| Formula | Symmetry | Functional | Remark | Result |
|---|---|---|---|---|
| NbZrPb2O6 | #99 | SevenNet-l3i5 (machine-learned potential) | - | volume of the unit cell 146.4 Å³; number of formula units Z 1 |
| zincblende AlAs | - | DFT (PBEsol) | - | cell volume 183.4 Å³; number of atoms in the cell 8 |
| 2H-GaAs | - | DFT-LDA | - | unit cell volume (Z = 2) 89.22 Å³ |
| Ge7Si | #115 | r2SCAN meta-GGA | - | conventional cell volume 179.2 Å³; number of formula units Z 1; volume per atom 22.40 Å³ |
| Zn4HgCdTe6 | #156 | DFT (PBEsol) | - | unit cell volume 360.9 Å³; number of atoms in the cell 12; volume per atom 30.08 Å³ |
| MoW2Si6 | #12 | DFT (PBE) | - | unit cell volume 245.5 Å³; number of formula units Z 2 |
| zincblende SnGe | - | DFT (PBE) | - | unit-cell volume 240.1 Å³; number of formula units Z 4; volume per atom 30.01 Å³ |
| WCrNb | #115 | DFT (PBEsol) | - | unit cell volume 184.4 Å³; number of formula units Z 4; volume per atom 15.37 Å³ |
| Na3SCl | #186 | r2SCAN+rVV10 | - | conventional cell volume (Z = 2) 257.5 Å³ |
| KLiN6 | #15 | r2SCAN meta-GGA | - | unit cell volume 473.9 Å³; number of formula units Z 4 |
| AlIn2P2As | #156 | DFT (PBEsol) | - | unit-cell volume (Z = 1) 147.1 Å³; volume per atom 24.52 Å³ |
| Be10Ta2C7 | #164 | r2SCAN+rVV10 | - | cell volume 146.1 Å³; number of formula units Z 1 |
| Ca4As2ClI | R-3m | BLYP | - | unit cell volume (hexagonal axes) 731.8 Å³; number of formula units Z 3 |
| ZrGeO4 | #119 | DFT-LDA | - | volume of the unit cell 146.0 Å³; number of formula units Z 2; volume per atom 12.17 Å³ |
| AgSb2Se4 | #12 | r2SCAN+rVV10 | - | volume of the conventional unit cell (Z = 2) 359.9 Å³ |
| AuCuS | Cmcm | DFT (PBEsol) | - | unit-cell volume 214.4 Å³; number of atoms in the cell 12 |
| InLa2Ge | #123 | r2SCAN meta-GGA | - | volume of the conventional unit cell 113.3 Å³; number of atoms in the cell 4; volume per atom 28.33 Å³ |
| rorisite (CaFCl) | - | PET-MAD-S 1.6 (machine-learned potential) | - | unit cell volume 103.0 Å³; number of atoms in the cell 6 |
| PbSrF6 | #148 | TPSS | - | cell volume (hexagonal axes, 24 atoms) 339.8 Å³ |
| Sn5InFe5MnSc | #65 | r2SCAN meta-GGA | - | volume of the conventional unit cell 902.7 Å³; number of atoms in the cell 52 |
| La2O3 | #62 | r2SCAN+D3(BJ)-ATM | - | unit cell volume 314.1 Å³; number of atoms in the cell 20; volume per atom 15.70 Å³ |
| Sn2PbPoTe2 | #139 | r2SCAN+rVV10 | - | unit-cell volume (12 atoms) 399.8 Å³ |
| CoW7 | #229 | DFT-LDA | doubtful | cell volume V 237.1 Å³; number of formula units Z 2 |
| K2Na2SiSe4 | Ccc2 | r2SCAN+rVV10 | - | volume of the conventional unit cell 1027 Å³; number of formula units Z 4; volume per atom 28.53 Å³ |